With DFT (r2SCAN), we obtain for Co4MgTa [F-43m] a site moments (Mg) of -0.05 μB, a site moments (Ta) of -0.41 μB and a site moments (Co) of 1.54 μB. With DFT (r2SCAN), we obtain for Co2La2SiSn [P4mm] a plasma frequency of 2.54 eV, a rms Fermi velocity of 3.13 ×10⁵ m/s, a resistivity times mean free path of 26.4 ×10⁻¹⁶ Ω m², a lowest plasma frequency of 1.42 eV, a highest plasma frequency of 2.94 eV and a resistivity times mean free path along best axis of 20.1 ×10⁻¹⁶ Ω m². Calculations on weberite-type O7Sm3Ta [C2221] with DFT (r2SCAN) (remark: 4f moments left out) yield a net moment of 0.00 μB/atom. With DFT (r2SCAN), we obtain for ZrTiN2 [P-6] a volume of 11.8 Å³/atom. Calculations on β-As2Mg3 with DFT (r2SCAN) yield a mean on site force constant (Mg) of 75 N/m and a mean on site force constant (As) of 112 N/m. With DFT (r2SCAN), we obtain for Ba2MoO5 [Pna21] (remark: signs depend on the cell's orientation) an electrons' part of the Pockels coefficient (r33) of -0.33 pm/V, an electrons' part of the Pockels coefficient (r13) of -0.34 pm/V, an electrons' part of the Pockels coefficient (r23) of 0.16 pm/V, an electrons' part of the Pockels coefficient (r42) of 0.15 pm/V and an electrons' part of the Pockels coefficient (r51) of -0.32 pm/V. Calculations on Br6CsSbSn [P312] with TM yield an energy of formation of -1.11 eV/atom. Calculations on the 119Sn Mössbauer spectrum of Cm2Sn2O7 [Fd-3m] with DFT (r2SCAN) yield an isomer shift against CaSnO3 or SnO2 (Sn) of 0.13 mm/s, a quadrupole splitting (Sn) of -0.58 mm/s, a field gradient Vzz (Sn) of 7.00 ×10²¹ V/m² and a field gradient's asymmetry (Sn) of 0.00.